Formula; Symmetry; Method; Remark; Magnetic moment per formula unit [μB]
Zr6In2N; Fm-3m; r2SCAN; the magnetic order is undecided; 1.0
monoclinic Fe3RuPt8; C2/m, monoclinic; AM05; not the ground state; 10.89
tetragonal SmZnSi; P4/nmm, tetragonal; PBE; another spin order may be lower; 6.00
LiBaAl3N4; I4/m; r2SCAN; -; 0.00
tetragonal SrZn11; I4_1/amd, tetragonal; r2SCAN+rVV10; -; 0.00
CsNaLiNiO2; I-4m2; PBEsol; another spin order may be lower; 1.00
YRh4B4; P42/nmc; r2SCAN; -; 0.00
KU(PO4)2; R-3; r2SCAN+U; -; 1.00